alpha-Sb5O7I; r2SCAN+D3; volume of the unit cell 995.8 Å³; number of atoms in the cell 52
Sn6Te3Se2 (space group C2/m, No. 12); r2SCAN; volume of the unit cell 665.4 Å³; number of atoms in the cell 22; volume per atom 30.25 Å³
TiTaAl6 (space group P4/mmm); r2SCAN; unit cell volume (Z = 1) 125.2 Å³
Zn3V2O8 (trizinc divanadate) (space group Cmce, No. 64); PBE+U; unit cell volume (Z = 4) 608.9 Å³
Ag2CdGeS4 (space group I-42m, No. 121); PET-MAD-S 1.6 (machine-learned potential); volume of the unit cell 368.3 Å³; number of formula units Z 2; volume per atom 23.02 Å³
CdHg2Te3 (space group P-3m1, No. 164); r2SCAN+rVV10; cell volume V 165.9 Å³; number of formula units Z 1
InGa7Te2Se6 (space group P3m1, No. 156); BEEF-vdW; unit-cell volume 475.1 Å³; number of formula units Z 1
ZnGaAlSe4 (space group I-4, No. 82); r2SCAN; unit cell volume (14 atoms) 338.9 Å³; volume per atom 24.21 Å³